Calculated properties

- Au1 H5 Rb2 [I4mm, tetragonal], +3.6% (001) biaxial strain, out-of-plane dimension fixed: G0W0+BSE lowest direct exciton binding energy 1.516 eV, energy of the lowest optically active exciton 3.102 eV
- La2 Mg1 O6 Ti1 [C2/m, monoclinic]: HSE06+BSE (remark: doubtful) lowest direct exciton binding energy 0.766 eV, energy of the lowest optically active exciton 4.517 eV, n_BSE(589 nm) 2.273